Crystal, Space group, experimental value, Functional, Result
NaBrO2·3H2O, "P-1, No. 2", -, r2SCAN+rVV10, convex hull distance ΔE_hull 70 meV/atom; E_coh per atom 3.33 eV/atom; ρ 2.38 g/cm³
EuF3, "Pnma, No. 62", density 6.79 g/cm³, DFT-r2SCAN, convex hull distance ΔE_hull 0.0 meV/atom; E_coh per atom 5.20 eV/atom; ρ 6.82 g/cm³
C15H10Br2ClHgN3O, P-1, -, r2SCAN+rVV10, convex hull distance ΔE_hull 269 meV/atom; E_coh per atom 4.99 eV/atom; ρ 2.73 g/cm³; formation energy per atom including spin-orbit coupling -0.103 eV/atom
BaGeS2, "P21/c, No. 14", -, r2SCAN+rVV10, convex hull distance ΔE_hull 101 meV/atom; E_coh per atom 4.53 eV/atom; ρ 4.25 g/cm³